Computed values

Task: estimate the r2SCAN shifted to the HSE06 gap result for calcium ferrite-type CaAl₂O₄ in Pnma.
Answer: lowest photon energy with direct absorption coefficient α_dir ≥ 1 μm⁻¹ 7.25 eV, calculated onset–gap separation (E_onset − E_gap) 0.50 eV, lowest photon energy with direct absorption coefficient α_dir ≥ 10 μm⁻¹ 8.25 eV, direct optical absorption coefficient α at λ = 589 nm 0.00 per μm and ideal solar conversion efficiency of a 0.5 micron thick PV cell without phonon-assisted absorption 0.0 %

Task: estimate the r2SCAN with HSE06 band edges result for Zr5Ge3 on AlGaAs2(110) (remark: this method failed its lab check).
Answer: n-type SBH 0.67 eV and p-type SBH 1.07 eV

Task: estimate the G0W0+BSE result for C₂H₆Zn in P2₁/c (at 8 GPa).
Answer: binding energy E_bind of the lowest momentum-direct exciton 0.724 eV and real part of the complex refractive index at 589 nm with excitonic effects 2.044

Q: What does r2SCAN+U give for FeTi₂O₅ in C2/c (at 600 K)?
A: The 50% thermal conductivity accumulation frequency is 83 cm⁻¹ and the 90% thermal conductivity accumulation frequency is 331 cm⁻¹.